Q: What does MACE-MPA-0 (machine-learned potential) give for Cu2InGaTe4 (#121)?
A: The unit cell volume is 477.1 Å³ and the number of atoms in the cell is 16.

Task: estimate the PBE+D3 result for InB6As7 (Fmm2).
Answer: unit cell volume 1132 Å³ and number of atoms in the cell 56

Task: estimate the MACE-MPA-0 (machine-learned potential) result for MgCdSSe (#26).
Answer: unit cell volume (8 atoms) 214.0 Å³

Q: What does r2SCAN give for Cr4GaB4 (#71)?
A: The unit cell volume is 161.1 Å³ and the number of formula units Z is 2.

Q: What does r2SCAN+rVV10 give for SrRuP (P213)?
A: The unit cell volume is 253.6 Å³ and the number of atoms in the cell is 12.

Task: estimate the PET-MAD-S 1.6 (machine-learned potential) result for Lu4TeS5 (#6).
Answer: unit cell volume 252.0 Å³, number of formula units Z 1 and volume per atom 25.20 Å³

Task: estimate the MACE-MPA-0 (machine-learned potential) result for zinc-blende NbN (F-43m).
Answer: unit cell volume (8 atoms) 103.8 Å³

Task: estimate the r2SCAN result for Ca2Cd15Al2Si6O32 (#2).
Answer: unit cell volume 757.0 Å³ and number of formula units Z 1